r2SCAN meta-GGA gives K2SrZn2O4 in C2/m a mean atoms-in-molecules (AIM) charge on K of 0.82 e, a mean atoms-in-molecules (AIM) charge on Sr of 1.56 e, a mean atoms-in-molecules (AIM) charge on Zn of 1.15 e and a mean atoms-in-molecules (AIM) charge on O of -1.37 e. r2SCAN meta-GGA gives half-Heusler LiCdAs a mean atoms-in-molecules (AIM) charge on Li of 0.88 e, a mean atoms-in-molecules (AIM) charge on Cd of 0.44 e and a mean atoms-in-molecules (AIM) charge on As of -1.32 e. r2SCAN meta-GGA predicts that HfNbV in Imma has a mean atoms-in-molecules (AIM) charge on Hf of 1.02 e, a mean atoms-in-molecules (AIM) charge on Nb of -0.78 e and a mean atoms-in-molecules (AIM) charge on V of -0.23 e. r2SCAN meta-GGA gives Sr2CeSnO6 in P2_1/c a mean atoms-in-molecules (AIM) charge on Sr of 1.62 e, a mean atoms-in-molecules (AIM) charge on Ce of 2.32 e, a mean atoms-in-molecules (AIM) charge on Sn of 2.53 e and a mean atoms-in-molecules (AIM) charge on O of -1.35 e. r2SCAN meta-GGA gives Y2Ir5Zn5 in Pmmm a mean atoms-in-molecules (AIM) charge on Y of 1.86 e, a mean atoms-in-molecules (AIM) charge on Ir of -0.96 e and a mean atoms-in-molecules (AIM) charge on Zn of 0.22 e. r2SCAN meta-GGA predicts that Ba3ScTi2O9 in P-3m1 has a mean atoms-in-molecules (AIM) charge on Ba of 1.58 e, a mean atoms-in-molecules (AIM) charge on Sc of 2.09 e, a mean atoms-in-molecules (AIM) charge on Ti of 2.32 e and a mean atoms-in-molecules (AIM) charge on O of -1.27 e. r2SCAN+rVV10 predicts that rock-salt BaSe in Fm-3m has a mean atoms-in-molecules (AIM) charge on Ba of 1.44 e and a mean atoms-in-molecules (AIM) charge on Se of -1.44 e. r2SCAN+rVV10 gives In7SnBi2 in P-1 a mean atoms-in-molecules (AIM) charge on In of 0.06 e, a mean atoms-in-molecules (AIM) charge on Sn of 0.02 e and a mean atoms-in-molecules (AIM) charge on Bi of -0.22 e. r2SCAN meta-GGA predicts that Sc3AgAu in Cmcm has a mean atoms-in-molecules (AIM) charge on Sc of 1.27 e, a mean atoms-in-molecules (AIM) charge on Ag of -1.47 e and a mean atoms-in-molecules (AIM) charge on Au of -2.11 e. r2SCAN meta-GGA gives Ti5MoC6 in C2/m a mean atoms-in-molecules (AIM) charge on Ti of 1.78 e, a mean atoms-in-molecules (AIM) charge on Mo of 1.60 e and a mean atoms-in-molecules (AIM) charge on C of -1.75 e. r2SCAN meta-GGA predicts that SrCa14La in P4/mmm has a mean atoms-in-molecules (AIM) charge on Sr of 0.83 e, a mean atoms-in-molecules (AIM) charge on Ca of 0.21 e and a mean atoms-in-molecules (AIM) charge on La of -3.80 e. r2SCAN meta-GGA gives Ca2HfSnN4 in P2/m a mean atoms-in-molecules (AIM) charge on Ca of 1.45 e, a mean atoms-in-molecules (AIM) charge on Hf of 2.42 e, a mean atoms-in-molecules (AIM) charge on Sn of 2.02 e and a mean atoms-in-molecules (AIM) charge on N of -1.83 e.